{"compound": "Nb₂SrCa₃O₉", "space_group": "P3̄m1, No. 164", "method": "optB86b-vdW", "remark": "doubtful", "hole mass (harmonic mean over directions) [m_e]": 1.900}
{"compound": "AuPbSnCl₇", "space_group": "P1, No. 1", "method": "DFT (PBEsol)", "remark": "doubtful", "hole mass (harmonic mean over directions) [m_e]": 1.982}
{"compound": "AlWO₄", "space_group": "C2/m, No. 12", "system": "+2% biaxial strain in the (100) plane", "method": "r2SCAN meta-GGA", "remark": "doubtful", "hole mass (harmonic mean over directions) [m_e]": 7.205}
{"compound": "Zn₄Pb₆Se₂TeS₇", "space_group": "Pm, No. 6", "method": "WC", "hole mass (harmonic mean over directions) [m_e]": 0.580}